DFT results

Compound	Symmetry	Theory	Result
NiCo2TiAl2	P-4m2, No. 115	DFT (PBEsol)	unit cell volume 172.0 Å³; number of formula units Z 2
SrCuO	P4/nmm	r2SCAN meta-GGA	unit cell volume 280.4 Å³; number of formula units Z 6
N2O4	P-1, No. 2	r2SCAN+rVV10	cell volume 74.22 Å³; number of atoms in the cell 6
CsK2Ag3Sb2	R-3m, No. 166	PET-OMat-S+D3(BJ) (machine-learned potential)	cell volume (hexagonal axes) 753.8 Å³; number of atoms in the cell 24